Computed values

Q: What does r2SCAN+rVV10 give for orthorhombic HfSn$_{3}$O$_{5}$ (#29)?
A: The unit-cell volume is 1167 Å³, the number of atoms in the cell is 72 and the volume per atom is 16.21 Å³.

Q: What does PBEsol give for orthorhombic Ta$_{2}$Pd$_{3}$Pt$_{3}$ (#47)?
A: The unit-cell volume (8 atoms) is 121.2 Å³.

Q: What does r2SCAN+U+rVV10 give for triclinic Ni$_{6}$Mo$_{2}$Sb$_{2}$O$_{17}$ (#2)?
A: The unit-cell volume is 315.9 Å³ and the number of formula units Z is 1.

Task: estimate the EAM (force field) result for rhombohedral PdCo (#166).
Answer: unit-cell volume (hexagonal axes) 79.26 Å³ and number of formula units Z 3